First-principles data

r2SCAN+rVV10 gives W₃Te₄Se₂ [P6̄m2, no. 187] an E_above_hull of 62 meV/atom, a cohesive energy Ec of 4.73 eV/atom, a density ρ of 9.12 g/cc and an energy of formation including the spin-orbit interaction of -0.190 eV/atom.
r2SCAN with spin–orbit coupling gives p-type transport in yttrium pentaphosphide (YP₅) [P2₁/m, no. 11] (remark: The undoped crystal's own electrons and holes change the coefficient by 10 μV/K or more up to 10¹⁹ per cm³ at 600 K and up to 10²⁰ at 900 K, and the second set's often at heavier doping and lower temperature too. Those values, of which some even have their sign reversed, hang on the gap, and on giving electrons and holes the same relaxation time. r2SCAN usually makes a gap too narrow. HSE06 gives these bands a gap of 0.70 eV) a maximum PF/τ at 300 K of 5.2 ×10¹⁰ W/(m K² s) and a maximum PF/τ at 900 K of 26 ×10¹⁰ W/(m K² s).
DFT (PBEsol) gives Co₂FeAl [P4/mmm, no. 123] a current-weighted electron mean free path at 300 K of 16 nm and a spin polarisation of the current towards the majority spin of 72 %.
r2SCAN+rVV10 gives 1L-InSe on a Ti (101̄1) electrode (remark: the sheet didn't stay whole) an unrelaxed interfacial cleavage energy of 4.914 J/m2, an interfacial separation d_int of 1.385 angstrom, a WF of the contact of 4.047 eV and a sheet-induced vacuum level shift of 1.037 eV.
r2SCAN+rVV10 gives C₆H₁₇GeN₃S₃ [P1̄, no. 2] a 44 component of the elastic stiffness tensor in Voigt notation of 8.3 GPa, a 55 component of the elastic stiffness tensor in Voigt notation of 13.1 GPa, a 66 component of the elastic stiffness tensor in Voigt notation of 10.1 GPa, a 14 component of the elastic stiffness tensor in Voigt notation of -3.7 GPa, a 15 component of the elastic stiffness tensor in Voigt notation of 10.1 GPa and a 16 component of the elastic stiffness tensor in Voigt notation of -4.9 GPa.
DFT (r2SCAN) predicts that CrFe₃As₄ [P4̄2m, no. 111] has a theoretical Eg of 0.00 eV.
DFT (r2SCAN) gives Ba6RhPtAg [P-31c] an electric field gradient Vzz at Ag of -0.74 ×10²¹ V/m² and an Ag quadrupolar asymmetry parameter ηQ of 0.00.
r2SCAN+U+rVV10 gives MnSO3·3H2O [P212121] an electric field gradient Vzz at Mn of -1.10 ×10²¹ V/m², a Mn quadrupolar asymmetry parameter ηQ of 0.14, an absolute value of the nuclear quadrupole coupling constant of manganese of 8.76 MHz, a position of the highest-frequency peak in the manganese NQR spectrum of 2.62 MHz, an electric field gradient Vzz at S of -21.0 ×10²¹ V/m² and a S quadrupolar asymmetry parameter ηQ of 0.05.
r2SCAN, against HSE06's band edges predicts that hydrogen at an interstitial site (Hᵢ) in Y₂SiO₄Te [Pbcm, no. 57] has a defect donor level below the conduction band edge of 1.63 eV, an acceptor ionisation energy (EA − EV) of 1.14 eV, a depth of the defect's deepest level from the nearer band edge of 1.14 eV and an E_f(H_i⁺, EF = E_VBM) of 0.95 eV.
r2SCAN+rVV10 predicts that 1L-HfSe₂ on a TiC (100) electrode has an unrelaxed interfacial cleavage energy of 0.402 J/m2, an interfacial separation d_int of 3.161 angstrom, a WF of the contact of 4.701 eV and a sheet-induced vacuum level shift of 0.286 eV.
r2SCAN+rVV10 predicts that TlSrCuCl4 [P21/m] has a normalized first moment of the occupied Cl 3p projected density of states about the VBM of -3.71 eV.
r2SCAN+U gives Cs₃Pu₄Br₁₂ [Im3̄, no. 204] a band center ε_4p − EF of occupied Br states of -4.69 eV.
r2SCAN+rVV10 gives SiAsS [P1̄, no. 2] (T/K = 300) a phonon frequency at 50% of cumulative κ_lat (grain size 100 nm) of 67 cm⁻¹ and a phonon frequency at 90% of cumulative κ_lat (grain size 100 nm) of 185 cm⁻¹.
DFT (r2SCAN) gives Ag2Au7In2 [Immm] a theoretical E_gap with SO coupling of 0.00 eV.
DFT (r2SCAN) gives Ba₂LaBiO₆ [C2/m, no. 12] an electron self-trapping energy of 0.39 eV, an electron polaron level below the CBM of 1.38 eV and an E_CBM − E_level for an electron self-trapped on bismuth of 1.38 eV.
r2SCAN+rVV10 predicts that amorphous As₃₁Sb₂₆Se₁₈S₂₅ (remark: a learned potential made the glass) has a site-averaged As Born charge of 0.44 e, a site-averaged S Born charge of -2.17 e, a site-averaged Sb Born charge of 2.95 e and a site-averaged Se Born charge of -1.72 e.